First-principles data

SmMgIn in P-62m / r²SCAN with spin–orbit coupling (remark: The undoped crystal's own electrons and holes change the coefficient by 10 μV/K or more up to 10²⁰ per cm³ at 300 K, up to 10²¹ at 600 K and up to 10²¹ at 900 K, and the second set's often at heavier doping and lower temperature too. Those values, of which some even have their sign reversed, hang on the overlap, and on giving electrons and holes the same relaxation time. r2SCAN can close a real gap. In the DFT code and without spin-orbit coupling, HSE06 gives these bands no gap) / number density of carriers of each sign without doping at 300 K: 2.4e+20 cm^-3 / number density of carriers of each sign without doping at 600 K: 2.9e+20 cm^-3 / number density of carriers of each sign without doping at 900 K: 3.9e+20 cm^-3